Q: What does r²SCAN give for Au3AgPd2 in P4/mmm, tetragonal?
A: The volume is 17 Å³/atom.

Task: estimate the r²SCAN result for LaFeCo2 in R-3m.
Answer: volume 18 Å³/atom

Task: estimate the r²SCAN result for TiCs2Se3 in Cmcm, orthorhombic (-2% biaxial strain in the (010) plane).
Answer: volume 35 Å³/atom

Task: estimate the GGA-PBEsol result for ZnMgSrBaN in Pmmm, orthorhombic (3 + 3 superlattice).
Answer: volume 25 Å³/atom